r2SCAN gives Na3BN2 [P21/c] a N rms displacement from equilibrium along a, ⟨u_a²⟩^(1/2), at 298 K of 0.103 angstrom, a b-axis RMS displacement of N at 298 K of 0.109 angstrom and an rms thermal displacement of N atoms parallel to c at 298 K of 0.119 angstrom. r2SCAN + SOC gives p-type transport in monoammine yttrium borohydride [No. 36] a (S²σ/τ)_max at T = 300 K of 12 ×10¹⁰ W/(m K² s) and a (S²σ/τ)_max at T = 900 K of 27 ×10¹⁰ W/(m K² s). r2SCAN gives CaPt [P63/mmc] an optical reflectivity R at 450 nm of 36 %, an optical reflectivity R at 550 nm of 30 %, an optical reflectivity R at 633 nm of 40 % and an optical reflectivity R at 650 nm of 42 %. r2SCAN+rVV10 predicts that the cubic CoGa(110)/rhombohedral Al2O3(01-12) interface, fit 2 has a shortest interfacial contact distance of 2.02 angstrom and an interface dipole of 0.992 eV. r2SCAN+rVV10 gives TiMoTe3F [P3m1] a Ti magnetic moment of 0.75 μB. r2SCAN + SOC gives electrons in WMo3S8 [P-6m2] (remark: The undoped crystal's own electrons and holes change the coefficient by 10 μV/K or more up to 10¹⁸ per cm³ at 900 K, and the second set's often at heavier doping and lower temperature too. Those values hang on the gap, and on giving electrons and holes the same relaxation time. r2SCAN usually makes a gap too narrow) a thermoelectric power at 900 K and a carrier density of 1e+18 cm⁻³ of -567 uV/K, a thermoelectric power at 900 K and a carrier density of 1e+19 cm⁻³ of -562 uV/K, a thermoelectric power at 900 K and a carrier density of 1e+20 cm⁻³ of -367 uV/K and a thermoelectric power at 900 K and a carrier density of 1e+21 cm⁻³ of -176 uV/K. r2SCAN+rVV10 predicts that amorphous Si57Ca24Ba19 oxide (remark: a learned potential made the glass) has a minimum thermal conductivity κ_min at 300 K from the Cahill model of 0.87 W/m-K, a Cahill minimum lattice thermal conductivity κ_min at high temperature of 0.96 W/m-K, a longitudinal elastic wave speed of 4.99 km s⁻¹ and a transverse sound velocity vt of 2.71 km s⁻¹. r2SCAN gives Y2Cu2GeSi [No. 187] a per-atom electron population of the occupied Y(4d) states of 2.1, an occupied Y 4d band center relative to the Fermi level of -2.76 eV, a per-atom electron population of the occupied Cu(3d) states of 9.7, an occupied Cu 3d band center relative to the Fermi level of -3.60 eV, a per-atom electron population of the occupied Ge(4s) states of 1.4 and an occupied Ge 4s band center relative to the Fermi level of -9.07 eV. r2SCAN+rVV10 predicts that the silver indium hafnium telluride AgInHfTe3 [No. 63] has a CBM effective mass of 0.37 m₀. r2SCAN gives the titanium aluminum antimonide Ti5AlSb2 [No. 140] (remark: metallic, and in good metals electrons carry most of the heat) a Pugh's ratio B/G of 1.74, a longitudinal elastic wave velocity (vl) of 6.10 km s⁻¹, a vt of 3.48 km s⁻¹, an average elastic wave velocity vm of 3.87 km s⁻¹, a Debye temperature θD of 441 K and a minimum lattice thermal conductivity κ_min of 1.1 W/m-K. r2SCAN+rVV10 predicts that the hexagonal CdS(10-10)/tetragonal TbPO4(100) interface has a work of separation per unit area of 0.39 J/m², a shortest interfacial contact distance of 2.33 angstrom and an interface dipole of 0.42 eV. r2SCAN predicts that Zn2InSbO6 [No. 15] has a conduction-band density-of-states effective mass of 0.26 m₀, a conduction band effective density of states Nc at 300 K of 3.4e+18 cm^-3, a ΔE to next CB of 2.93 eV, a hole eff. mass of 2.7 m₀, a mh* (DOS) of 3.4 m₀ and an effective density of states for holes at T = 300 K of 1.5e+20 cm^-3.